| Formula | Space group | Theory | Result |
|---|---|---|---|
| MgPbSe2 | P4/mmm | GGA-PBEsol | cell volume V (4 atoms) 99.99 Å³; volume per atom 25.00 Å³ |
| Ba3SrTaNbO9 | P3m1 | GGA-PBEsol | unit-cell volume 231.2 Å³; number of atoms in the cell 15 |
| GdGa3O6 | C2/m | HSE | unit-cell volume (20 atoms) 251.0 Å³; volume per atom 12.55 Å³ |
| Br2Ce2Ge | P-3m1 | r2SCAN+D3(BJ) | volume of the conventional unit cell 155.9 Å³; number of atoms in the cell 5 |
| HgS3TeZn3 | Amm2 | Stillinger-Weber (force field) | unit cell volume 374.3 Å³; number of formula units Z 2 |
| AlCdGaTe4 | I-4 | RPBE+D3 | cell volume (Z = 2) 459.7 Å³ |
| ordered Hf0.5Zr0.5N | P4/nmm | GGA-PBEsol | cell volume 185.0 Å³; number of atoms in the cell 16 |
| ZrCuZnSn | Pmmm | r²SCAN | cell volume 70.16 Å³; number of atoms in the cell 4; volume per atom 17.54 Å³ |
| Co2Fe | C2/m | GGA-PBEsol | volume of the conventional unit cell (Z = 4) 128.1 Å³ |
| La2PtNi | Pmc21 | PET-OMat-S (machine-learned potential) | unit cell volume 194.2 Å³; number of atoms in the cell 8; volume per atom 24.27 Å³ |
| Nb2AuC | R3m | r²SCAN | cell volume (hexagonal axes) 179.5 Å³; number of atoms in the cell 12 |
| beta-RuP4 | P-1 | r²SCAN | unit cell volume (15 atoms) 234.1 Å³ |
| La2Ni3PtSi4 | P-4m2 | HSE | volume of the conventional unit cell (Z = 1) 164.0 Å³ |
| Si2Sn | P3m1 | MACE-MPA-0 (machine-learned potential) | unit cell volume (Z = 2) 150.8 Å³; volume per atom 25.14 Å³ |
| AlH6O6V | P1 | GGA-PBEsol | volume of the conventional unit cell (Z = 1) 95.90 Å³ |
| Ru3NiSi2 | P-4m2 | SCAN+rVV10 | unit-cell volume 82.52 Å³; number of atoms in the cell 6 |
| Hf2NbS12V5 | P1 | r²SCAN | volume of the conventional unit cell (20 atoms) 396.6 Å³ |
| Hf11Zr4C8 | P3m1 | r²SCAN | unit cell volume (Z = 1) 371.7 Å³ |
| W4PI | P4mm | rev-vdW-DF2 | cell volume V 109.2 Å³; number of atoms in the cell 6 |
| ordered Ba0.25Sr0.75ClI | I4mm | SevenNet-0 (machine-learned potential) | volume of the unit cell 892.9 Å³; number of atoms in the cell 24; volume per atom 37.20 Å³ |
| Au3Si2Sr | C2/m | PET-OMat-S (machine-learned potential) | cell volume (24 atoms) 494.4 Å³; volume per atom 20.60 Å³ |
| Ba2BiInS5 | Cmc21 | GGA-PBE | unit cell volume (36 atoms) 1011 Å³; volume per atom 28.09 Å³ |
| HfN4Si2 | Pm | GFN1-xTB (tight binding) | unit cell volume 176.3 Å³; number of formula units Z 2; volume per atom 12.59 Å³ |
| ordered Mg0.25Cd0.25Zn0.5Se0.75S0.25 | Cm | MACE-MPA-0+D3(BJ) (machine-learned potential) | volume of the unit cell (16 atoms) 385.6 Å³; volume per atom 24.10 Å³ |
| ordered Zn0.25Cd0.75O | Pm-3m | vdW-DF3-opt2 | cell volume V 100.6 Å³; number of atoms in the cell 8 |
| CNb2Sn MAX phase | P63/mmc | PET-OMat-S (machine-learned potential) | cell volume (Z = 2) 128.7 Å³ |
| Ba5Mg | C2/m | GGA-PBEsol | unit-cell volume 617.5 Å³; number of formula units Z 2 |
| SSe3Zr5 | Cm | GGA-PBEsol | volume of the unit cell (18 atoms) 378.2 Å³ |
| PbSb2O3S3 | Cm | GGA-PBEsol | volume of the unit cell (18 atoms) 337.5 Å³ |
| Cl | Cmce | rev-vdW-DF2 | unit cell volume (8 atoms) 206.3 Å³ |
| Co4Hf5Nb2V | I4/mmm | GGA-PBEsol | cell volume V (24 atoms) 384.4 Å³; volume per atom 16.02 Å³ |
| GdDyV2O8 | I-4m2 | GGA-PBEsol | volume of the conventional unit cell 320.6 Å³; number of formula units Z 2 |